DFT results

formula; symmetry; system; method; remark; result; experiment
K2Li2PtO4; No. 12; -; PBEsol; -; "lowest optical-branch frequency at the BZ center (negative for an imaginary mode) 84.96 cm^-1; mean clamped-ion dielectric constant 4.436; orientationally averaged refractive index in the long-wavelength limit 2.106"; -
CsMnAs; No. 129; -; r2SCAN+rVV10; -; "conduction-band density-of-states effective mass 0.64 mₑ; effective density of states in the conduction band at 300 K 1.3e+19 per cm³; E(next same-spin CB) − E(lowest CB) 0.00 eV; hole effective mass 0.90 mₑ; mh* (DOS) 3.5 mₑ; VB effective density of states at 300 K 1.6e+20 per cm³"; -
C6H8I4N4Pb; C2/c; -; r2SCAN+rVV10; -; "N 2p orbital occupancy per atom 3.0; VBM-referenced center of mass of the occupied N 2p partial DOS -7.03 eV; H 1s orbital occupancy per atom 0.5; VBM-referenced center of mass of the occupied H 1s partial DOS -7.82 eV; I 5p orbital occupancy per atom 5.5; VBM-referenced center of mass of the occupied I 5p partial DOS -1.32 eV"; -
CaHfN2O8; No. 147; -; PBEsol; -; V/N 10.8 Å³/atom; -
LiN3; No. 12; -; r2SCAN+D4; -; enthalpy of formation -0.20 eV per atom; formation enthalpy 10.8 kJ/mol (298 K)
ZnBe4Se5; No. 160; -; r2SCAN; -; computed direct band gap 3.53 eV; -
BaFeF5; No. 14; temperature: 300 K; r2SCAN+U; -; "50% thermal conductivity accumulation frequency at 100 nm grain size 41 cm^-1; 90% thermal conductivity accumulation frequency at 100 nm grain size 100 cm^-1"; -
Nb4AlC2P; No. 187; -; PET-MAD-S 1.6 (machine-learned potential); -; enthalpy of formation -0.77 eV per atom; -
Cu2GaTe3; No. 9; -; r2SCAN+rVV10; -; "NN Cu–Te separation 2.53 Å; NN Ga–Te separation 2.61 Å"; -
a-Zr–Al–O (26.4 at.% Zr, 8.3 at.% Al and 65.3 at.% O); -; -; r2SCAN+rVV10; "a learned potential made the glass; this method failed its lab check; its conductivities tend to be low"; Allen-Feldman thermal conductivity at 600 K 1.22 W m⁻¹ K⁻¹; -
Ru3Sn2Si; No. 65; -; optB88-vdW; -; DOS near EF (about ±0.2 eV) 0.339 states/eV per atom; -
Tl3Ac2PuS6; No. 12; -; r2SCAN+rVV10; -; "electric field gradient Vzz at Ac 15.8 ×10²¹ V/m²; EFG asymmetry (Ac) 0.14"; -
LaYCu; No. 107; -; r2SCAN; -; ρλ figure of merit along the worst transport axis 28.8 ×10⁻¹⁶ Ω m²; -
TiVCN; No. 99; -; HSEsol+SOC; -; V/N 8.9 Å³/atom; -
Co5PdTe12; No. 12; -; r2SCAN+rVV10; -; "Drude plasma frequency 3.42 eV; rms electron group velocity at EF 5.02 ×10⁵ m/s; ρ0 × λ 22.1 ×10⁻¹⁶ Ω m²; lowest Drude plasma frequency 1.67 eV; largest principal plasma frequency 4.02 eV; product of bulk resistivity and mean free path (ρ0λ) along the optimal axis 16.0 ×10⁻¹⁶ Ω m²"; -
tetragonal FeF2(101)/orthorhombic BaSiO3(001); -; -; r2SCAN+rVV10; -; "ideal work of separation (W_sep) 0.937 J m⁻²; shortest interatomic distance across the interface 2.07 Å; interface dipole potential 2.38 eV"; -
Co3Ni; No. 187; +1% biaxial strain parallel to (0001); rSCAN; -; "DOS near EF (about ±0.2 eV) 0.777 states/eV per atom; average Fermi velocity 3.643 10⁵ m/s; electron spin polarization in an energy window around EF -67.15 %; max. atomic spin moment ms 1.822 μ_B; E_strain 3.150 meV/atom; mean in-plane stress σ∥ (positive = tensile) 4.479 GPa"; -
Sr2GaSi2; C2/m; -; r2SCAN; -; "Re(ε) at 633 nm 8.3; imaginary part of the dielectric function at 633 nm 11"; -
KIO4; I41/a; Ca on K's site, in equilibrium with the phases into which the crystal would decompose; r2SCAN with HSE06 band edges; further charges may be stable; defect formation energy of the +1 charge state for EF at the valence band edge -2.21 eV; -
SrCu2SiSe4; I222; -; MN12-SX; -; computed bandgap energy 1.43 eV; -
Zr4Ti2Ga3N3; No. 15; -; r2SCAN; -; "electric field gradient Vzz at Ti 0.74 ×10²¹ V/m²; EFG asymmetry (Ti) 0.18; absolute value of the nuclear quadrupole coupling constant of titanium 4.39 MHz; highest zero-field quadrupole resonance frequency of the Ti nuclei 0.938 MHz"; -
Er5NiPb3; P63/mcm; -; r2SCAN; -; "Er 5d orbital occupancy per atom 2.0; occupied Er 5d band center relative to the Fermi level -2.08 eV; Ni 3d orbital occupancy per atom 8.9; occupied Ni 3d band center relative to the Fermi level -2.13 eV; Pb 6s orbital occupancy per atom 1.5; occupied Pb 6s band center relative to the Fermi level -9.04 eV"; -
Nb4Pd5; No. 139; -; r2SCAN; -; bulk modulus 198 GPa; -
zabuyelite (Li2CO3); No. 15; -; PBE; -; ion-clamped dielectric constant 2.38; -